Calculated properties

Crystal & Space group & Theory & Result & lab value \\
\hline
rhombohedral rubidium actinium scandium sulfide Rb$_4$Ac$_3$ScS$_8$ & R$\bar{3}$m & r2SCAN+rVV10 & E$_{hull}$ 49 meV atom⁻¹; E$_{coh}$ 4.82 eV/atom; density ρ 4.52 g/cc; energy of formation including the spin-orbit interaction -2.094 eV/atom & - \\
monoclinic rubidium mercury telluride Rb$_2$Hg$_3$Te$_2$ & C2/m & r2SCAN+rVV10 & E$_{hull}$ 50 meV atom⁻¹; E$_{coh}$ 1.87 eV/atom; density ρ 7.30 g/cc; energy of formation including the spin-orbit interaction -0.592 eV/atom & - \\
trigonal yttrium cadmium indium chloride YCdInCl$_6$ & P$\bar{3}$1c & r2SCAN+rVV10 & E$_{hull}$ 37 meV atom⁻¹; E$_{coh}$ 3.67 eV/atom; density ρ 3.25 g/cc & - \\
Cs3La2PuTe6 & C2/m & r2SCAN+rVV10 & E$_{hull}$ 0.0 meV atom⁻¹; E$_{coh}$ 4.12 eV/atom; density ρ 5.53 g/cc; energy of formation including the spin-orbit interaction -1.649 eV/atom & - \\
monoclinic scandium uranium sulfide ScUS$_4$ & C2/m & r2SCAN+rVV10 & E$_{hull}$ 72 meV atom⁻¹; E$_{coh}$ 5.53 eV/atom; density ρ 4.62 g/cc; energy of formation including the spin-orbit interaction -1.790 eV/atom & - \\
monoclinic calcium bismuth ruthenium oxide CaBi$_2$RuO$_6$ & C2 & r2SCAN & E$_{hull}$ 70 meV atom⁻¹; E$_{coh}$ 4.61 eV/atom; density ρ 7.78 g/cc; energy of formation including the spin-orbit interaction -1.529 eV/atom & - \\
C10H10N4PtS4 & P-1 & r2SCAN+rVV10 & E$_{hull}$ 247 meV atom⁻¹; E$_{coh}$ 4.75 eV/atom; density ρ 2.42 g/cc; energy of formation including the spin-orbit interaction 0.017 eV/atom & - \\
triclinic C$_{15}$H$_{14}$O$_2$ & P$\bar{1}$ & r2SCAN+rVV10 & E$_{hull}$ 158 meV atom⁻¹; E$_{coh}$ 5.12 eV/atom; density ρ 1.34 g/cc & - \\
orthorhombic barium calcium zinc sulfide BaCaZnS$_3$ & Cmcm & r2SCAN & E$_{hull}$ 23 meV atom⁻¹; E$_{coh}$ 4.35 eV/atom; density ρ 3.81 g/cc & - \\
monoclinic Ca$_4$Ni$_5$Te$_3$O$_{18}$ & C2/c & r2SCAN+U & E$_{hull}$ 78 meV atom⁻¹; density ρ 5.11 g/cc; energy of formation including the spin-orbit interaction -1.830 eV/atom & - \\
orthorhombic Y$_4$Cu$_3$In intermetallic & Pmm2 & r2SCAN & E$_{hull}$ 67 meV atom⁻¹; E$_{coh}$ 4.11 eV/atom; density ρ 5.92 g/cc & - \\
monoclinic thallium lead telluride Tl$_2$Pb$_2$Te$_3$ & C2/m & r2SCAN+rVV10 & E$_{hull}$ 66 meV atom⁻¹; E$_{coh}$ 3.00 eV/atom; density ρ 8.12 g/cc; energy of formation including the spin-orbit interaction -0.299 eV/atom & - \\
Rb2CuVS4 & Fddd & r2SCAN+rVV10 & E$_{hull}$ 0.0 meV atom⁻¹; E$_{coh}$ 4.09 eV/atom; density ρ 3.32 g/cc & - \\
Cm6ReO12 & R-3 & r2SCAN & E$_{hull}$ 5 meV atom⁻¹; E$_{coh}$ 6.57 eV/atom; density ρ 11.02 g/cc; net magnetic moment 0.00 μB per formula unit; energy of formation including the spin-orbit interaction -3.160 eV/atom & - \\
B1 LiBr & - & r2SCAN & E$_{hull}$ 7 meV atom⁻¹; E$_{coh}$ 3.19 eV/atom; density ρ 3.50 g/cc & cohesive energy 622.48 kJ/mol (standard enthalpy of atomisation at 298 K), density 3.4703 g/cm³ (NaCl structure, 295 K) \\
triclinic C$_{18}$H$_{30}$N$_{12}$NiO$_8$S$_6$ & P$\bar{1}$ & r2SCAN+rVV10 & E$_{hull}$ 197 meV atom⁻¹; E$_{coh}$ 4.46 eV/atom; density ρ 1.77 g/cc & - \\